Computed values

Ca$_3$SnH$_2$ (Cmcm) | r²SCAN | Fröhlich coupling constant α for electrons: 0.637 | electron polaron binding energy: 19 meV | conduction-band polaron mass: 0.33 mₑ | hole–LO-phonon Fröhlich coupling α$_h$: 0.830 | hole polaron binding energy: 24 meV | polaron effective mass m$_p$* (holes): 0.54 mₑ
barium zirconium borate (R$\bar{3}$c) | r²SCAN | Fröhlich coupling constant α for electrons: 4.86 | electron polaron binding energy: 292 meV | conduction-band polaron mass: 6.0 mₑ | hole–LO-phonon Fröhlich coupling α$_h$: 6.99 | mean longitudinal optical phonon energy: 58 meV
inverse spinel magnesium gallium oxide (P4$_1$22) | r²SCAN | Fröhlich coupling constant α for electrons: 1.25 | electron polaron binding energy: 105 meV | conduction-band polaron mass: 0.38 mₑ | hole–LO-phonon Fröhlich coupling α$_h$: 3.23 | hole polaron binding energy: 279 meV
SrIn$_2$SnO$_6$ (R$\bar{3}$) | r²SCAN | Fröhlich coupling constant α for electrons: 1.65 | electron polaron binding energy: 101 meV | conduction-band polaron mass: 0.47 mₑ | mean longitudinal optical phonon energy: 60 meV
Cs2LiGaF6 (P-3m1) | r²SCAN | Fröhlich coupling constant α for electrons: 5.41 | electron polaron binding energy: 171 meV | conduction-band polaron mass: 2.6 mₑ | hole–LO-phonon Fröhlich coupling α$_h$: 33.7 | mean longitudinal optical phonon energy: 29 meV
In2Se2S (I41md) | r2SCAN+rVV10 and r2SCAN | Fröhlich coupling constant α for electrons: 0.960 | electron polaron binding energy: 22 meV | conduction-band polaron mass: 0.28 mₑ | hole–LO-phonon Fröhlich coupling α$_h$: 1.79 | hole polaron binding energy: 41 meV | polaron effective mass m$_p$* (holes): 1.2 mₑ
BaGa$_2$B$_2$O$_7$ (Cmcm) | r²SCAN | Fröhlich coupling constant α for electrons: 2.36 | electron polaron binding energy: 130 meV | conduction-band polaron mass: 0.70 mₑ | mean longitudinal optical phonon energy: 53 meV
ordered Mg$_{0.75}$Zn$_{0.25}$O (Cm) | r²SCAN | Fröhlich coupling constant α for electrons: 1.25 | electron polaron binding energy: 104 meV | conduction-band polaron mass: 0.42 mₑ | hole–LO-phonon Fröhlich coupling α$_h$: 4.10 | hole polaron binding energy: 355 meV